[r²SCAN] Pt₂Mg₄Y (P4₂/mnm, no. 136): real permittivity ε′ at 633 nm = -6.8, Im(ε) at 633 nm = 16
[r²SCAN+U] HgHfV2O8 (I-4): net magnetization = 0.00 Bohr magnetons per atom
[HSE] ordered TiTa₀.₅Nb₀.₅C₂ (Pmm2, no. 25): electronic density of states near the Fermi level (within about 0.2 eV) = 0.242 states/eV per atom
[r²SCAN] ZnHgCdSe₃ (Pmm2, no. 25): orientationally averaged effective hole mass (harmonic average) = 0.153 mₑ
[LDA] chalcopyrite CuBS₂, uniaxially strained by +1% along [110]: average volume per atom = 13.5 Å3/atom
[SevenNet-0 (machine-learned potential)] IrPbRbH₆ (F4̄3m, no. 216): heat of formation = -0.20 eV atom⁻¹
[r²SCAN+rVV10 with HSE06 band edges] I4/mmm ZrAl3(101) on F-43m ScNiSb(110) (remark: this method failed a lab check: a barrier's change between two metals on one substrate): n-type barrier height = 0.226 eV, p-type barrier height = 0.134 eV
[r²SCAN+U] MoHg₃Se₂F₆ (P1̄, no. 2): net magnetization = 0.10 T
[HSE] tetragonal perovskite lead titanate, (100) surface plane, top layer PbO, then TiO₂, from the bulk band edges: valence band maximum below the vacuum level = 4.97 eV; vs experiment: PbTiO3 (P4mm): surface ionisation energy = 6.9 eV (valence band maximum relative to vacuum)
[HISS] AlAuAg₃ (Cm, no. 8): computed bandgap energy = 0.00 eV
[r²SCAN+D3(BJ)+SOC] MoTiS₃Te (P3m1, no. 156), at 4 GPa: electronic density of states near the Fermi level (within about 0.2 eV) = 0.372 states/eV per atom, maximum local spin moment = 0.513 Bohr magnetons, maximum absolute local orbital moment = 0.027 Bohr magnetons
[r²SCAN+rVV10 with HSE06 band edges] germanium selenide (001)/polonium dioxide (110) interface: valence band offset ΔEv (positive if lower in the substrate) = 1.38 eV
[r²SCAN+U] NiTa₂O₆ (nickel tantalate) (Pbcn, no. 60): Ni spin moment magnitude (with SOC) = 1.71 Bohr magnetons, total ms (with SOC) = 2.00 μB per formula unit
[r²SCAN+U, scaled to measurement] double perovskite CaSr₂TeO₆: Mn²⁺ emission energy (r2SCAN+U) = 2.26 eV
[r²SCAN+rVV10] MnLu₂Se₄ spinel: avg. Bader charge (Lu) = 1.92 e, avg. Bader charge (Mn) = 1.19 e, avg. Bader charge (Se) = -1.26 e
[GGA-PBEsol] Ni₂HfSi₂ (I4/mmm, no. 139), Sn atom occupying a Si lattice site (SnSi), substitution level 1/10: electronic density of states near the Fermi level (within about 0.4 eV) = 0.554 states/eV per atom
[r²SCAN] NiAuSb4 (P21/c): G = 45.2 GPa, E-modulus = 116 GPa, Poisson's ratio σ = 0.28, mass density = 9.02 g cm⁻³, hydrostatic bulk modulus = 88.7 GPa, Ranganathan–Ostoja-Starzewski anisotropy index = 0.38
[r²SCAN+rVV10] SnU₂Cs₂Te₆ (C2/m, no. 12): net magnetization = 0.099 T
[r²SCAN+rVV10 shifted to the HSE06 gap] CdBaSiSe₄ (Ama2, no. 40): n∞ = 2.34, ε_inf = 5.47, refractive index at 589 nm = 2.46, long-wavelength Δn = 0.130, double refraction for 589 nm light = 0.157, V-number = 14
[r²SCAN] Al₃Fe₁₂Cr₂Dy₂ (R3̄m, no. 166), (022̄1) surface plane: surface formation energy = 1.87 J m⁻²
[r²SCAN] Cs2PuCl6 (P-3m1), +2.4% biaxial strain in the (11-20) plane, other dimensions held (remark: doubtful; without LO-TO splitting): highest Γ-point phonon frequency = 310 cm^-1
[r²SCAN + spin-orbit coupling] ZnCo₃Nb₂ (P6₃/mmc, no. 194): orbital magnetic moment of niobium with spins along c = -0.010 Bohr magnetons, orbital magnetic moment of cobalt with spins along c = 0.074 Bohr magnetons, orbital moment of Co for a-axis magnetisation = 0.085 Bohr magnetons
[GGA-PBEsol] ferroelectric orthorhombic zirconia, [001], [010] shear strain component = +2.4%: static dielectric constant κ = 26.3; vs experiment: ZrO2 (phase not stated): static permittivity = 25 (gate dielectric)
[r²SCAN+rVV10 with HSE06 band edges] AgAlSiSe4 (I-4): p-type Fermi-level pinning energy relative to the valence band maximum = 0.24 eV, EC − EF at the n-type dopability limit = 1.38 eV